Crystal & Symmetry & Case & Functional & Remark & Result \\
\hline
Ti$_3$AlC$_2$ MAX phase & - & - & r2SCAN meta-GGA & - & F$_{vib}$ including zero-point energy at 50 K 72 meV atom⁻¹; F$_{vib}$ including zero-point energy at 100 K 71 meV atom⁻¹; F$_{vib}$ including zero-point energy at 200 K 65 meV atom⁻¹; F$_{vib}$ including zero-point energy at 298 K 52 meV atom⁻¹; F$_{vib}$ including zero-point energy at 600 K -23 meV atom⁻¹; F$_{vib}$ including zero-point energy at 1000 K -177 meV atom⁻¹ \\
scheelite-type YVO$_4$ & - & - & r2SCAN meta-GGA & - & avg. Bader vol. (Y) 12.0 Å³; avg. Bader vol. (V) 6.9 Å³; avg. Bader vol. (O) 13.0 Å³ \\
K2CdNp3O12 & C2/m & - & r2SCAN meta-GGA & - & electron DOS effective mass 30 m_e; effective DOS N$_c$ (T = 300 K) 4.2e+21 per cm³; spacing of the two lowest conduction bands in the spin channel of the CBM 0.00 eV; effective hole mass for density of states calculations 23 m_e; effective density of states in the valence band at 300 K 2.8e+21 per cm³; energy separation to the next valence band of the same spin 0.51 eV \\
AcScO3 & Imma & - & r2SCAN meta-GGA & - & principal EFG component V$_{zz}$ at the Sc site -1.06 ×10²¹ V/m²; asymmetry parameter η of the Sc EFG tensor 0.07; modulus of the scandium nuclear quadrupole coupling e²Qq/h 5.62 MHz; maximum scandium nuclear quadrupole resonance (NQR) frequency 1.20 MHz; principal EFG component V$_{zz}$ at the Ac site -25.0 ×10²¹ V/m²; asymmetry parameter η of the Ac EFG tensor 0.77 \\
Ga6P2As3Sb & Cm & (010) surface, 6.0 Å film & r2SCAN meta-GGA & - & E$_{surf}$ 0.7 J m⁻² \\
monoclinic NiAsF & P2$_1$, No. 4 & - & r2SCAN and PBEsol+U & - & second-order elastic constant C$_{46}$ -3.9 GPa \\
tetragonal Ca$_2$AgZn$_3$Ge$_4$ & P$\bar{4}$m2, No. 115 & - & r2SCAN meta-GGA & - & avg. Bader vol. (Ca) 14.6 Å³; avg. Bader vol. (Ag) 20.9 Å³; avg. Bader vol. (Zn) 16.7 Å³; avg. Bader vol. (Ge) 23.7 Å³ \\
Cu$_3$AsS$_{2.5}$Se$_{1.5}$ & I$\bar{4}$2m, No. 121 & random-alloy phase & HSE06 hybrid DFT & - & E$_g$ to the CB edge at the BZ-boundary k-point (0.5, 0.5, 0.5) 0.66 eV \\
Cr2AsSe & P-6m2 & - & r2SCAN with spin–orbit coupling & - & μ$_{orb}$ of Se (spins ∥ a) 0.006 μ_B \\
tetragonal TaMoN & P4/nmm, No. 129 & - & r2SCAN meta-GGA & - & net magnetic moment μ 0.0 Bohr magnetons per atom \\
tetragonal SrMnZnP & P4/nmm, No. 129 & - & r2SCAN+rVV10 & doubtful: it includes the strain energy of another functional's geometry & ΔE$_f$ -0.6 eV atom⁻¹ \\
21R-SiC & - & - & r2SCAN with HSE06 band edges & - & p-type pinning level above the valence band edge -0.53 eV; E$_C$ − E$_F$ at the n-type dopability limit -1.74 eV \\